Computed values

- hexagonal Zr6SnSi2 (P-62m): r2SCAN meta-GGA unit cell volume (Z = 1) 189.2 Å³, volume per atom 21.02 Å³
- Na2ThPbSeS3 (Pm): SevenNet-0 (machine-learned potential) volume of the unit cell 210.5 Å³, number of atoms in the cell 8
- monoclinic Rb2BaPb2Te4 (C2/m): PET-OMat-S (machine-learned potential) volume of the conventional unit cell 789.6 Å³, number of atoms in the cell 18
- cubic Mg4Zn4P12ON24 (P-43m): r2SCAN+rVV10 conventional cell volume (Z = 1) 519.3 Å³
- hexagonal HgTe (P63mc): Stillinger-Weber (force field) unit cell volume (Z = 6) 404.4 Å³
- cubic Li4Mg3Bi (Im-3m): r2SCAN meta-GGA unit cell volume 324.4 Å³, number of atoms in the cell 16
- LaNiAl6 (P4/mmm): r2SCAN meta-GGA unit cell volume (Z = 1) 148.4 Å³
- tetragonal Ti5CN4 (I4/mmm): PET-MAD-S 1.6 (machine-learned potential) unit cell volume 193.7 Å³, number of formula units Z 2
- NbMoCo6 (P-6m2): SevenNet-l3i5 (machine-learned potential) cell volume V (8 atoms) 94.71 Å³
- tetragonal Ti4WC4 (I4/m): DFT (PBEsol) unit cell volume 196.3 Å³, number of formula units Z 2, volume per atom 10.90 Å³
- trigonal La2O3 (P-3m1): DFT (PBE) unit cell volume 83.71 Å³, number of formula units Z 1
- trigonal CaScNi2As2 (P-3m1): r2SCAN meta-GGA volume of the unit cell 105.4 Å³, number of atoms in the cell 6
- cubic Na12Li4In4GeTe12 (I23): HSE06 hybrid DFT volume of the unit cell (Z = 2) 1965 Å³
- cubic TaRu3 (Pm-3m): HSE06 hybrid DFT unit cell volume 57.18 Å³, number of atoms in the cell 4, volume per atom 14.29 Å³
- 2H delafossite CuAlO2: r2SCAN meta-GGA cell volume (8 atoms) 79.20 Å³, volume per atom 9.900 Å³
- tetragonal La2MnFeO6 (P4/mmm): CHGNet 0.3.0 (machine-learned potential) volume of the conventional unit cell (Z = 1) 122.8 Å³
- orthorhombic SnSiO4 (Pmmm): MACE-MPA-0+D3(BJ) (machine-learned potential) unit cell volume 123.2 Å³, number of formula units Z 2
- monoclinic AlGa3N3Sb (Cm): HSE06 hybrid DFT cell volume 270.7 Å³, number of formula units Z 2
- alpha-TiCl3: rev-vdW-DF2 cell volume (hexagonal axes, 24 atoms) 536.5 Å³, volume per atom 22.36 Å³
- trigonal Na2LiRhH6 (P-3m1): optB88-vdW cell volume V (10 atoms) 116.6 Å³
- hexagonal Nb4ZnC2P (P-6m2): HSE06 hybrid DFT unit-cell volume (8 atoms) 111.8 Å³
- tetragonal SrCaZnN2 (I4mm): HSE06 hybrid DFT unit cell volume (10 atoms) 177.3 Å³
- monoclinic HfTiCl8 (P2): optB88-vdW cell volume 256.7 Å³, number of formula units Z 1
- monoclinic Li5InB4 (P2/m): r2SCAN meta-GGA conventional cell volume (10 atoms) 130.3 Å³, volume per atom 13.03 Å³